DFT results

Formula  Space group  Case  Method  Result
SrIr2Zn  R-3m  -  r2SCAN meta-GGA  unscreened plasma energy of free electrons 2.84 eV; least unscreened plasma energy over polarisations 1.08 eV; lowest plasmon 6.70 eV; sunlight absorbed by an opaque piece 48 %; daylight through a 10 nm film 42 %; width of hyperbolic range 0.51 eV
Na3LiP2O7  C2221  -  r2SCAN meta-GGA  electronic permittivity 2.32; ionic permittivity 5.03; refractive index 1.52; birefringence 0.009; reflectance below the gap 0.043; electronic polarisability 11.1 Å³ per formula unit
Ag2SiTe3  Cmc21  -  r2SCAN+rVV10  rms displacement along one axis at 0 K (Ag) 0.056 Å; rms displacement along one axis at 0 K (Si) 0.053 Å; rms displacement along one axis at 0 K (Te) 0.044 Å
TiZn2Al5  C2/m  -  r2SCAN meta-GGA  elastic constant (C44) 65.7 GPa; elastic constant (C55) 52.0 GPa; elastic constant (C66) 40.2 GPa; elastic constant (C15) -32.1 GPa; elastic constant (C25) -17.8 GPa; elastic constant (C35) -23.7 GPa
Ti3Si5Ge  C2  -  CHGNet 0.3.0 (machine-learned potential)  volume 14.5 Å³/atom
LaIr2Zn2B  P4/mmm  -  r2SCAN meta-GGA  states at the Fermi level 0.19 per eV per atom
HfTi2O6  C2/m  mobile holes (h⁺)  r2SCAN + SOC  Seebeck coefficient at 300 K (doping 1e+18 per cm³) 645 μV/K; Seebeck coefficient at 300 K (doping 1e+19 per cm³) 450 μV/K; Seebeck coefficient at 300 K (doping 1e+20 per cm³) 281 μV/K; Seebeck coefficient at 300 K (doping 1e+21 per cm³) 167 μV/K
AgTiMoO6  P1  -  r2SCAN meta-GGA  electron mass (at 21° from the normal to the bc plane) 1.5 m_e; electron mass (at 7° from [01−1]) 3.1 m_e; electron mass (at 20° from [1−1−1]) 29 m_e